DFT results

Crystal & Space group & Theory & Net moment per formula unit [μB] \\
\hline
B5P & P4mm & DFT-r2SCAN & 0.00 \\